| compound | symmetry | case | functional | remark | result | experimental value |
|---|---|---|---|---|---|---|
| KPt₄Ge₂ | P4₂/mnm, #136 | - | r²SCAN, harmonic | - | maximum phonon frequency (r2SCAN) 241 cm⁻¹; lowest r2SCAN vibrational frequency among modes that double the unit cell (negative for an imaginary mode) 39 cm⁻¹; ω_upper/ω_lower of the lowest phonon gap (r2SCAN, 1 if none) 1; one-dimensional root-mean-square displacement of germanium at 0 K from r2SCAN 0.0395 Å; mean vibration frequency of germanium atoms with the r²SCAN meta-GGA 173 cm⁻¹; Ge-sublattice mean force constant at the r2SCAN level 139 N/m | - |
| Ba₆SbS₄ | Cmcm, #63 | - | r²SCAN+rVV10 | - | D(EF) with spin-orbit interaction 0.17 per eV per atom | - |
| YHfCu | Cmcm, #63 | - | DFT-r2SCAN | - | bulk modulus B0 84 GPa | - |
| Ra2LaBiO6 | C2/m | - | HSE06+BSE | doubtful | Eb (lowest direct exciton) 0.633 eV; n(589 nm) with excitonic effects 2.224 | - |
| Tl₄P₂O₇ | P3̄m1, #164 | - | r²SCAN+rVV10 | - | volume 16 A^3/atom | - |
| Sr₂US₄ | Pbam, #55 | - | r²SCAN+rVV10 | - | volume 27 A^3/atom | - |
| Mg3RhGa2 | Immm | - | MACE-MPA-0 (machine-learned potential) | doubtful: it relaxed to a cell whose proportions differ from the given one's by over 8% | minimum optical phonon frequency ω_min at the Γ point (imaginary modes negative) 68.60 cm⁻¹ | - |
| Sr₂MgGa₇ | C222, #21 | - | PET-MAD-S 1.6 (machine-learned potential) | doubtful: the cell and its end members may not have kept one structure | mixing enthalpy with respect to I4/mmm SrGa₄ and I4/mmm SrMg₄ -58.86 meV/atom | - |
| BaCoNb₂O₈ | P1̄, #2 | - | r²SCAN+U | - | elastic tensor component C24 -17.4 GPa; elastic tensor component C25 3.4 GPa; elastic tensor component C26 7.3 GPa; elastic tensor component C34 -4.6 GPa; elastic tensor component C35 10.5 GPa; elastic tensor component C36 11.4 GPa | - |
| MgGa₂Te₄ | I4̄2m, #121 | 600 K | r²SCAN+rVV10 | - | phonon frequency at 50% of cumulative κ_lat (grain size 100 nm) 43 cm⁻¹; phonon frequency at 90% of cumulative κ_lat (grain size 100 nm) 80 cm⁻¹ | - |
| Y6InBiCO | F-43m | - | DFT-HSE06 | - | bulk modulus B0 83 GPa | - |
| Fe₂O(SO₄)₂(110) slab | C2/m, #12 | terminated by half a plane of O over O, S, half a plane of O and Fe, from the bulk band edges | r²SCAN+U | - | surface electron affinity (EA) 6.2 eV | - |
| Cs₂Ce₃Br₈ | P1̄, #2 | - | r²SCAN+U | - | hole eff. mass (5° from a) 1.9 m₀; effective mass of holes at 6° to the b-axis 6.2 m₀; hole effective mass at 6 degrees from the direction perpendicular to the ab plane 25 m₀ | - |
| CuPtO₂ | Pmna, #53 | - | DFT-r2SCAN | - | elastic tensor component C11 370 GPa; elastic tensor component C12 158 GPa; elastic tensor component C13 164 GPa; elastic tensor component C22 201 GPa; elastic tensor component C23 150 GPa; elastic tensor component C33 201 GPa | - |
| Sr₂OI₂ | Ibam, #72 | 300 K | r²SCAN+rVV10 | - | phonon frequency at 50% of cumulative κ_lat (grain size 100 nm) 55 cm⁻¹; phonon frequency at 90% of cumulative κ_lat (grain size 100 nm) 188 cm⁻¹ | - |
| A15 V3Sb | Pm-3n | - | PBEsol + SOC | - | electron-phonon interaction constant λel-ph 0.37; share of the total EPC constant due to the three lowest-frequency phonon branches 18 %; superconducting transition temperature 0.20 K; anisotropic Tc 0.28 K; critical temperature Tc estimated with McMillan's equation 0.25 K; superconducting transition temperature from the Allen–Dynes formula 0.25 K | superconducting temperature 0.8 K (A15, highest reported, composition may deviate from 3:1) |
| Ti₅Nb₂Mo₅ | C2/m, #12 | - | DFT-r2SCAN | - | elastic tensor component C11 275 GPa; elastic tensor component C12 141 GPa; elastic tensor component C13 124 GPa; elastic tensor component C22 244 GPa; elastic tensor component C23 155 GPa; elastic tensor component C33 267 GPa | - |
| Mg3Au2Ga | P4/mmm | - | DFT-r2SCAN | - | volume 18 A^3/atom | - |
| NaInTe₂ | I4/mcm, #140 | - | r²SCAN+rVV10 | - | effective mass of conduction electrons within the a–b plane 0.27 m₀; electron effective mass along [001] 0.23 m₀ | - |
| In3GaAsSb3 | Pm | - | PET-OMat-S (machine-learned potential) | - | bulk modulus B0 42 GPa | - |
| TaW₅(331) slab | Cmmm, #65 | - | DFT-r2SCAN | - | workfunction 4.2 eV | - |
| Ta₃FePt | Cmme, #67 | - | DFT-r2SCAN | - | density 16.13 g cm⁻³; average nearest-neighbor distance ⟨dNN⟩ 2.651 Å; unit-cell edge length a 4.625 Å; unit-cell parameter b 15.40 Å; lattice parameter c 9.179 Å; average distance from the Pt site to its 9 nearest neighbors 2.770 Å | - |
| C₁₅H₁₄N₂O₂ | P1̄, #2 | - | r²SCAN+rVV10 shifted to the HSE06 gap | - | RI (long-wavelength limit) 1.75; optical permittivity ε_opt 3.08; real part of the complex refractive index at 589 nm 1.80; optical birefringence (λ → ∞) 0.266; birefringence value (Δn) at λ = 589 nm 0.298; constringence 24 | - |
| Si₂(CN₂)N₂ | Aea2, #41 | N(Si) defect | DFT-HSE06 | - | (2−/3−) defect level above the top of the valence band 4.30 eV; (2−/3−) defect level below the bottom of the conduction band 1.49 eV | - |
| PtSc₆Se₅ | C2/m, #12 | - | DFT-r2SCAN | - | real part of the dielectric function at 633 nm 0.52; imaginary part of the relative permittivity at 633 nm 8.1 | - |
| Ba₃Fe₃Se₇ | P6₃mc, #186 | - | DFT-HSE06 | - | calculated Eg (direct) 2.05 eV | - |
| CrTaSe₅ | P2₁/m, #11 | - | r²SCAN+rVV10 | - | Cr 3d projected DOS at the Fermi level (states/eV per Cr atom) 0.18; Ta 5d projected DOS at the Fermi level (states/eV per Ta atom) 0.35; Se 4p projected DOS at the Fermi level (states/eV per Se atom) 0.14 | - |
| Ni₂FeS₂ | C2, #5 | - | DFT-r2SCAN | - | bulk modulus B0 120 GPa | - |
| Mo₂TiS₂Se₄ | P3̄m1, #164 | at the lattice parameters of Hf₂TiS₂Se₄ | rev-vdW-DF2 | - | N(E) within ~0.2 eV of EF 0.557 states/eV per atom | - |
| ordered Cd₀.₂Zn₀.₈Se | R3m, #160 | ε_biax = -2.25% in the (0001) plane, all other strains zero | DFT-PBEsol | without LO-TO splitting | highest-frequency Γ mode without LO–TO splitting 252 cm⁻¹ | - |
| BeCN₂ | I4̄2d, #122 | Nᵢ defect | r²SCAN with HSE06 band edges | - | free-to-bound emission linewidth at 300 K (electron capture in charge state 0) 0.92 eV | - |
| hexagonal WC | - | uniaxial strain ∥ [112̄0]: +3%, transverse dimensions constant | DFT-r2SCAN | - | average nearest-neighbor distance ⟨dNN⟩ 2.206 Å; minimum first-shell coordination distance d_min of C 2.206 Å; maximum first-shell bond length around carbon 2.226 Å | - |